First-principles data

With r2SCAN+rVV10, we obtain for Y2GeTe4 (space group C2/m) a shear modulus of 21.8 GPa, a Young's modulus of 54.9 GPa, a Poisson ratio of 0.26, a density of 5.54 g/cm³, a hydrostatic bulk modulus of 38.2 GPa and a universal anisotropy index of 0.31. With r2SCAN+rVV10, we obtain for Ba2RhCu (space group R3m) an absorption of a small sphere in water (400 to 700 nm) of 21 μm²/μm³ and an absorption of a small sphere in water (700 to 1350 nm) of 9.8 μm²/μm³. With DFT-r2SCAN, we obtain for CrPdP (space group P-62m) a states at the Fermi level of 0.19 per eV per atom. With DFT-r2SCAN, we obtain for CdAlAsTe (space group Pmn2_1) a shear modulus of 25 GPa and a Young's modulus of 66 GPa. With Boltzmann equation in PET-MAD, on a structure that the potential relaxed and DFT didn't, we obtain for Sr3TeO6 (space group I4_1/a) (temperature: 300) a mean lattice thermal conductivity at 300 K by the Boltzmann equation in a learned potential of 0.72 W/(m K), a lattice thermal conductivity in its best direction at 300 K by the Boltzmann equation in a learned potential of 0.80 W/(m K), a lattice thermal conductivity in its worst direction at 300 K by the Boltzmann equation in a learned potential of 0.59 W/(m K), a ratio of the best direction's lattice thermal conductivity to the worst's at 300 K by the Boltzmann equation in a learned potential of 1.36, a mean lattice thermal conductivity with one isotope of each element at 300 K by the Boltzmann equation in a learned potential of 0.72 W/(m K) and a mean width of the phonons, as a share of their frequency, at 300 K by the Boltzmann equation in a learned potential of 6.52 %. With DFT-r2SCAN, we obtain for defect chalcopyrite CdAl2S4 (space group I-4) a static permittivity of 7.6. With r2SCAN with spin–orbit coupling, we obtain for TlHoSe2 (space group R-3m) a undoped conductivity over relaxation time (a, 900 K) of 0.0018 ×10¹⁸ per Ω m s and a undoped conductivity over relaxation time (c, 900 K) of 0.0036 ×10¹⁸ per Ω m s. With r2SCAN+rVV10 with HSE06 band edges, we obtain for a trigonal hafnium ditelluride (0001) contact to monoclinic alumina(100) (remark: this method failed a lab check: a barrier's change between two metals on one substrate) an electron barrier of 3.60 eV and a hole barrier of 3.03 eV. With DFT-PBEsol, we obtain for RbAu3Si (space group R3m) (+0.5% biaxial strain in the (11-20) plane) (remark: without LO-TO splitting) a top optical phonon of 310 cm⁻¹. Calculations on AsOF3 (space group P1) with r2SCAN+rVV10 and r2SCAN yield an electron Frohlich coupling of 2.88, an electron polaron binding of 159 meV, an electron polaron mass of 1.3 m_e, a hole Frohlich coupling of 6.66 and a mean longitudinal polar phonon of 53 meV. Calculations on the (001) surface of ZrTa5Ru6 (space group P2/m) (20.4 Å film) with rMS-RPBEl (remark: doubtful: it includes the strain energy of another functional's geometry) yield a surface energy of 2.31 J/m². With r2SCAN+rVV10, we obtain for BaAsS3 (space group P2_1/c) a vibrational free energy (50 K) of 35 meV/atom, a vibrational free energy (100 K) of 30 meV/atom, a vibrational free energy (200 K) of 10 meV/atom, a vibrational free energy (298 K) of -20 meV/atom, a vibrational free energy (600 K) of -155 meV/atom and a vibrational free energy (1000 K) of -392 meV/atom. With DFT-HSE06, we obtain for CaSO4 (space group I41/a) a computed band gap of 8.25 eV. With DFT-r2SCAN, we obtain for LaYbSn (space group I4/mmm) a resistivity times mean free path along worst axis of 92.2 ×10⁻¹⁶ Ω m². With PBE0, we obtain for a missing silicon atom in alpha-quartz SiO2 (remark: v_Si(-3) may not be converged; v_Si(-4) may not be converged) a transition level above valence band (-3/-4) of 5.83 eV. With DFT-r2SCAN, we obtain for Cr2CdC (space group Cm) (120-degree spiral spin configuration) a density of states within about 0.4 eV of the Fermi level of 0.633 states/eV per atom. Calculations on KAuI4 (space group P2_1/c) with r2SCAN+rVV10 yield a nearest neighbours (Au–I) of 2.65 Å and a nearest neighbours (K–I) of 3.54 Å. With DFT-HSE06, we obtain for BaSr(CN2)I2 (space group Cm) a computed band gap of 4.70 eV. With r2SCAN+rVV10 with HSE06 band edges, we obtain for the platinum(111)/monolayer bismuth oxychloride junction (remark: this method failed a lab check: a barrier's change between two contacts, against spectra) a hole barrier of 2.979 eV. With r2SCAN+rVV10, we obtain for Zr3CoZn2 (space group P4/mmm) (remark: not the ground state; doubtful) a volume of 17.3 Å³ per atom. Calculations on Li3TlRh2O6 (space group C2/m) with DFT-HSE06 yield a computed least direct gap of 3.29 eV, a computed band gap with spin-orbit coupling of 2.88 eV and a computed least direct gap with spin-orbit coupling of 3.25 eV. With DFT-r2SCAN, we obtain for MnZn12 (space group Im-3) a computed band gap of 0.00 eV. Calculations on Cs2SrSnO4 (space group I-4) with DFT-HSE06 yield a computed band gap of 4.25 eV. Calculations on YSc3O6 (space group P21/m) with DFT-r2SCAN yield an energy of formation of -3.82 eV per atom.